Computed values

With HSE06, we obtain for AgZnGaS3 (space group Cm) an electronic dielectric constant of 5.60, an optical index n of 2.37, a Δn of 0.045, a below-bandgap Fresnel reflectance of 0.165 and an electronic polarizability of 18.1 Å³ per formula unit.

With r²SCAN, we obtain for Ti₂Lu₂O₇ (space group C2/m) an electronic dielectric constant of 4.00, an ionic permittivity of 9.55, an optical index n of 2.00, a Δn of 0.077, a below-bandgap Fresnel reflectance of 0.111 and an electronic polarizability of 18.6 Å³ per formula unit.

With HSE06, we obtain for ZrLu₂O₅ (space group Cmcm) an electronic dielectric constant of 3.49, an optical index n of 1.87, a Δn of 0.057, a below-bandgap Fresnel reflectance of 0.092 and an electronic polarizability of 12.9 Å³ per formula unit.

Calculations on NH₄NaMnP₂O₇·3H₂O (space group Cc) with HSE06 yield an electronic dielectric constant of 2.42, an optical index n of 1.56, a Δn of 0.004, a below-bandgap Fresnel reflectance of 0.047 and an electronic polarizability of 17.0 Å³ per formula unit.

With HSE06, we obtain for GaLiCl₄ (space group P2₁/c) an electronic dielectric constant of 2.62, an optical index n of 1.62, a Δn of 0.052, a below-bandgap Fresnel reflectance of 0.056 and an electronic polarizability of 12.4 Å³ per formula unit.

With HSE06, we obtain for Cs₂CdFeC₆N₆ (space group Fm3̄m) an electronic dielectric constant of 2.69, an optical index n of 1.64, a Δn of 0.000, a below-bandgap Fresnel reflectance of 0.059 and an electronic polarizability of 26.5 Å³ per formula unit.

With r²SCAN+U+rVV10 and HSE06, we obtain for CdCl2-type NiI₂ an electronic dielectric constant of 5.53, an ionic permittivity of 1.67, an optical index n of 2.35, a Δn of 0.326, a below-bandgap Fresnel reflectance of 0.163 and an electronic polarizability of 12.9 Å³ per formula unit.

With HSE06, we obtain for Zn₂PN₃ (space group Cmc2₁) an electronic dielectric constant of 4.76, an optical index n of 2.18, a Δn of 0.016, a below-bandgap Fresnel reflectance of 0.138 and an electronic polarizability of 8.32 Å³ per formula unit.

Calculations on Al₂CaAs₂O₇ (space group R32) with r²SCAN yield an electronic dielectric constant of 3.03, an ionic permittivity of 3.98, an optical index n of 1.74, a Δn of 0.104, a below-bandgap Fresnel reflectance of 0.073 and an electronic polarizability of 16.7 Å³ per formula unit.

Measurements on SnO (P4/nmm) find a refractive index of 2.78 (at 589 nm). Calculations on SnO (space group Cmce) with HSE06 yield an electronic dielectric constant of 6.90, an optical index n of 2.63, a Δn of 0.284, a below-bandgap Fresnel reflectance of 0.201 and an electronic polarizability of 5.59 Å³ per formula unit.

With r²SCAN and r²SCAN+rVV10, we obtain for Ca₅Sr₃Te₈ (space group R3̄m) an electronic dielectric constant of 5.72, an ionic permittivity of 5.24, an optical index n of 2.39, a Δn of 0.002, a below-bandgap Fresnel reflectance of 0.168 and an electronic polarizability of 79.0 Å³ per formula unit.

With HSE06, we obtain for Ta₂CrF₁₂ (space group P1̄) an electronic dielectric constant of 2.26, an optical index n of 1.50, a Δn of 0.006, a below-bandgap Fresnel reflectance of 0.040 and an electronic polarizability of 14.3 Å³ per formula unit.

With r²SCAN, we obtain for Cu₂SrGeS₄ (space group P3₂21) an electronic dielectric constant of 6.95, a frequency of the softest optical mode at the Brillouin-zone center of 49 cm⁻¹ and an ω_max(Γ) with LO–TO splitting of 413 cm⁻¹.

Calculations on GaDyO₃ (space group Pnma) with HSE06 yield an electronic dielectric constant of 4.03, an optical index n of 2.01, a Δn of 0.029, a below-bandgap Fresnel reflectance of 0.112 and an electronic polarizability of 6.56 Å³ per formula unit.

With r²SCAN, we obtain for CaZrV2O8 (space group I-4m2) an electronic dielectric constant of 4.39, a frequency of the softest optical mode at the Brillouin-zone center of 88 cm⁻¹ and an ω_max(Γ) with LO–TO splitting of 978 cm⁻¹.

Calculations on PtRb₂Te₂ (space group Immm) with HSE06 yield an electronic dielectric constant of 5.96, an optical index n of 2.44, a Δn of 1.006, a below-bandgap Fresnel reflectance of 0.175 and an electronic polarizability of 25.5 Å³ per formula unit.